| compound | space group | functional | result |
|---|---|---|---|
| As1 K1 P1 Rb1 Zn2 | P3m1 | r2SCAN+rVV10 | rubidium electric field gradient (V$_{zz}$) -6.15 ×10²¹ V/m²; η of the EFG at Rb 0.00; size of the Rb NMR quadrupolar coupling C$_{Q}$ 19.9 MHz; highest-frequency Rb NQR line 9.93 MHz; potassium electric field gradient (V$_{zz}$) -1.55 ×10²¹ V/m²; η of the EFG at K 0.00 |
| Nb1 O4 Rh1 | Cmmm | r²SCAN | rhodium electric field gradient (V$_{zz}$) 2.22 ×10²¹ V/m²; η of the EFG at Rh 0.53; niobium electric field gradient (V$_{zz}$) -9.33 ×10²¹ V/m²; η of the EFG at Nb 0.67; size of the Nb NMR quadrupolar coupling C$_{Q}$ 72.2 MHz; highest-frequency Nb NQR line 11.6 MHz |
| Ni2RhGe | P4/mmm | r²SCAN | germanium electric field gradient (V$_{zz}$) 4.16 ×10²¹ V/m²; η of the EFG at Ge 0.00; size of the Ge NMR quadrupolar coupling C$_{Q}$ 19.7 MHz; highest-frequency Ge NQR line 3.28 MHz |
| Ti4CuGa5 | P4/m | r²SCAN | titanium electric field gradient (V$_{zz}$) 3.16 ×10²¹ V/m²; η of the EFG at Ti 0.97; size of the Ti NMR quadrupolar coupling C$_{Q}$ 18.9 MHz; highest-frequency Ti NQR line 3.64 MHz; copper electric field gradient (V$_{zz}$) 1.89 ×10²¹ V/m²; η of the EFG at Cu 0.00 |
| Au2 Po1 S1 | Cm | r2SCAN+rVV10 | polonium electric field gradient (V$_{zz}$) -62.4 ×10²¹ V/m²; η of the EFG at Po 0.29; sulfur electric field gradient (V$_{zz}$) -3.21 ×10²¹ V/m²; η of the EFG at S 0.10; size of the S NMR quadrupolar coupling C$_{Q}$ 5.39 MHz; highest-frequency S NQR line 2.70 MHz |
| Ge2 Mg1 Tb2 | P4/mbm | r²SCAN | magnesium electric field gradient (V$_{zz}$) -0.40 ×10²¹ V/m²; η of the EFG at Mg 0.00; size of the Mg NMR quadrupolar coupling C$_{Q}$ 1.90 MHz; highest-frequency Mg NQR line 0.571 MHz; germanium electric field gradient (V$_{zz}$) 9.49 ×10²¹ V/m²; η of the EFG at Ge 0.87 |
| Cl1 Ga1 Hg1 Se1 | P3m1 | r2SCAN+rVV10 | chlorine electric field gradient (V$_{zz}$) 20.7 ×10²¹ V/m²; η of the EFG at Cl 0.00; size of the Cl NMR quadrupolar coupling C$_{Q}$ 40.9 MHz; highest-frequency Cl NQR line 20.5 MHz |
| Al2 Ba3 In4 | C2/m | r²SCAN | aluminum electric field gradient (V$_{zz}$) 1.26 ×10²¹ V/m²; η of the EFG at Al 0.17; size of the Al NMR quadrupolar coupling C$_{Q}$ 4.46 MHz; highest-frequency Al NQR line 1.33 MHz |
| PbTiWO6 | P-31c | r²SCAN | lead electric field gradient (V$_{zz}$) -7.39 ×10²¹ V/m²; η of the EFG at Pb 0.00; titanium electric field gradient (V$_{zz}$) -0.63 ×10²¹ V/m²; η of the EFG at Ti 0.00; size of the Ti NMR quadrupolar coupling C$_{Q}$ 3.79 MHz; highest-frequency Ti NQR line 0.813 MHz |
| Fr1 O18 P6 V1 Zn1 | P1 | r2SCAN+U | francium electric field gradient (V$_{zz}$) 25.7 ×10²¹ V/m²; η of the EFG at Fr 0.56; zinc electric field gradient (V$_{zz}$) -1.25 ×10²¹ V/m²; η of the EFG at Zn 0.75; size of the Zn NMR quadrupolar coupling C$_{Q}$ 3.68 MHz; highest-frequency Zn NQR line 1.01 MHz |
| Ge2 Pd7 Y3 | I4/mmm | r²SCAN | germanium electric field gradient (V$_{zz}$) -2.44 ×10²¹ V/m²; η of the EFG at Ge 0.00; size of the Ge NMR quadrupolar coupling C$_{Q}$ 11.6 MHz; highest-frequency Ge NQR line 1.93 MHz |
| Cs1 Rb1 Se1 Sn1 Te2 | C2/m | r2SCAN+rVV10 | cesium electric field gradient (V$_{zz}$) 6.05 ×10²¹ V/m²; η of the EFG at Cs 0.10; size of the Cs NMR quadrupolar coupling C$_{Q}$ 0.501 MHz; highest-frequency Cs NQR line 0.107 MHz; rubidium electric field gradient (V$_{zz}$) -2.04 ×10²¹ V/m²; η of the EFG at Rb 0.06 |